DFT results

| formula | symmetry | functional | result |
|---|---|---|---|
| tetragonal Zr2VPt9 | P4/mmm | r2SCAN | ΔE_hull 17 meV atom⁻¹; cohesive energy (E_coh) 6.50 eV/atom; electronic density of states at the Fermi level N(E_F) 0.37 per eV per atom; band value of the electronic specific heat coefficient 10.6 mJ/(mol K²); crystallographic density D_x 17.39 g cm⁻³; SOC-corrected formation energy -0.877 eV/atom |
| TaPd6Sn | P4/mmm | r2SCAN | ΔE_hull 14 meV atom⁻¹; cohesive energy (E_coh) 4.96 eV/atom; electronic density of states at the Fermi level N(E_F) 0.43 per eV per atom; band value of the electronic specific heat coefficient 8.16 mJ/(mol K²); crystallographic density D_x 12.46 g cm⁻³; SOC-corrected formation energy -0.479 eV/atom |
| monoclinic LaNi8Si3 | C2/c | r2SCAN | ΔE_hull 22 meV atom⁻¹; cohesive energy (E_coh) 5.12 eV/atom; electronic density of states at the Fermi level N(E_F) 0.65 per eV per atom; band value of the electronic specific heat coefficient 18.4 mJ/(mol K²); crystallographic density D_x 7.72 g cm⁻³ |
| Cu3Ag | P4/nmm | r2SCAN | ΔE_hull 81 meV atom⁻¹; cohesive energy (E_coh) 3.56 eV/atom; electronic density of states at the Fermi level N(E_F) 0.28 per eV per atom; band value of the electronic specific heat coefficient 2.64 mJ/(mol K²); crystallographic density D_x 9.58 g cm⁻³ |
| orthorhombic V12Ga3Sb | Pmmm | r2SCAN | ΔE_hull 41 meV atom⁻¹; cohesive energy (E_coh) 4.43 eV/atom; electronic density of states at the Fermi level N(E_F) 0.97 per eV per atom; band value of the electronic specific heat coefficient 36.6 mJ/(mol K²); crystallographic density D_x 6.98 g cm⁻³; SOC-corrected formation energy -0.236 eV/atom |
| monoclinic Sc3CoGa3 | C2/m | r2SCAN | ΔE_hull 28 meV atom⁻¹; cohesive energy (E_coh) 4.20 eV/atom; electronic density of states at the Fermi level N(E_F) 0.50 per eV per atom; band value of the electronic specific heat coefficient 8.26 mJ/(mol K²); crystallographic density D_x 5.24 g cm⁻³ |
| hexagonal Mg14CuAl | P-6m2 | r2SCAN | ΔE_hull 68 meV atom⁻¹; cohesive energy (E_coh) 1.94 eV/atom; electronic density of states at the Fermi level N(E_F) 0.31 per eV per atom; band value of the electronic specific heat coefficient 11.8 mJ/(mol K²); crystallographic density D_x 2.13 g cm⁻³ |
| Y3Sc2Mg2 | Cmmm | r2SCAN | ΔE_hull 80 meV atom⁻¹; cohesive energy (E_coh) 3.39 eV/atom; electronic density of states at the Fermi level N(E_F) 0.70 per eV per atom; band value of the electronic specific heat coefficient 11.55 mJ/(mol K²); crystallographic density D_x 3.42 g cm⁻³ |